DFT results

We ran r²SCAN+rVV10 on Np1 Rb1 Se3 Tl1 (P2₁/m) and found that its conduction-band effective mass is 16.00 m₀.
We ran v2-sregTM on I2 O1 S1 (P2₁/m) (in the unit cell of SOBr₂) and found that its conduction-band effective mass is 1.30 m₀.
When Bi1 Ce3 Cl4 O4 (Pmm2) is calculated with r²SCAN+U, the conduction-band effective mass is 2.90 m₀.
We ran HLE16 on As1 Cs2 P3 Rb2 Zn4 (Cm) and found that its conduction-band effective mass is 0.16 m₀.
We ran MS1 on K2NaLaF6 (P4/mcc) and found that its conduction-band effective mass is 0.58 m₀.
When K3Tb3ThSe8 (R-3m) is calculated with r²SCAN+rVV10, the conduction-band effective mass is 0.72 m₀.
When Ga4P3Bi (I-42m) is calculated with GLLB-SC, the conduction-band effective mass is 0.07 m₀.
When C₁₁H₁₂Cl₃NO₃ (P-1) is calculated with r²SCAN+rVV10, the conduction-band effective mass is 3.60 m₀.
When Br1 Ca4 P1 Se2 (P2/m) is calculated with r²SCAN+rVV10, the conduction-band effective mass is 0.42 m₀.
When O9 Si4 Sn1 (C2) (pressure: 3 GPa) is calculated with DFT-r2SCAN (remark: doubtful), the conduction-band effective mass is 1.42 m₀.
When Br1 I5 Li6 (C2/m) is calculated with r²SCAN+rVV10, the conduction-band effective mass is 0.37 m₀.
When a 2D slab of zirconium diselenide (ZrSe₂) (R-3m) (2 ML) is calculated with TASK (remark: doubtful), the conduction-band effective mass is 0.42 m₀.
When Cl1 I8 Pa2 (C2/m) is calculated with r²SCAN+rVV10, the conduction-band effective mass is 2.20 m₀.
When Cd3Mg2S4Te (R3m) is calculated with vdW-DF-cx, the conduction-band effective mass is 0.16 m₀.
We ran r²SCAN+rVV10 on Ag1 Cs1 Cu2 I4 (I222) and found that its conduction-band effective mass is 0.42 m₀.
When Cd4 S3 Se2 Sn1 (R3m) is calculated with DFT-PBEsol, the conduction-band effective mass is 0.17 m₀.
When Ca2 Cu2 Ga1 La1 O7 (P1) is calculated with DFT-r2SCAN, the conduction-band effective mass is 1.40 m₀.
When C₁₀H₁₈N₈S₂ (C2/c) is calculated with r²SCAN+rVV10, the conduction-band effective mass is 2.70 m₀.
We ran DFT-r2SCAN on Ag2 Cd1 S3 Si1 Te1 (Cm) ((001)-plane biaxial strain: +2.4%, cell clamped out of plane) and found that its conduction-band effective mass is 0.17 m₀.
When Cd4 Mg1 Se5 (I-4m2) is calculated with DFT (LDA), the conduction-band effective mass is 0.07 m₀.
When lutetium(III) chloride (LuCl₃) (R-3c) is calculated with r²SCAN, without spin-orbit coupling, over all directions, the conduction-band effective mass is 0.92 m₀.
When Ac1 O6 Ra2 Ta1 (C2/m) is calculated with DFT-r2SCAN, the conduction-band effective mass is 0.71 m₀.
We ran DFT-r2SCAN on Cd1 Cs1 O9 P3 (Pnma) and found that its conduction-band effective mass is 0.53 m₀.
We ran DFT-r2SCAN on As1 Rb1 Zn1 (P-6m2) and found that its conduction-band effective mass is 0.08 m₀.
When C₂₃H₄₅N₃O₃ (P1) is calculated with r²SCAN+rVV10, the conduction-band effective mass is 3.20 m₀.
We ran r²SCAN+U+rVV10 on Tl2WOCl5 (I4mm) and found that its conduction-band effective mass is 3.30 m₀.
We ran r²SCAN+U on Co2 H1 O6 Te1 (P1) and found that its conduction-band effective mass is 8.10 m₀.
We ran r²SCAN+rVV10 on Br8 Ca2 Pb1 Sr1 (P2/m) and found that its conduction-band effective mass is 1.10 m₀.
When Li1 Mg3 O11 P3 (Pnma) is calculated with DFT-r2SCAN, the conduction-band effective mass is 0.50 m₀.
When Br1 Cl1 N2 Sr4 (P2/m) is calculated with DFT-r2SCAN, the conduction-band effective mass is 0.58 m₀.
When CaAu2GeSe4 (I222) is calculated with r²SCAN+rVV10, the conduction-band effective mass is 0.44 m₀.
We ran r²SCAN+rVV10 on Sr2ZnAsP (Cmc21) and found that its conduction-band effective mass is 0.23 m₀.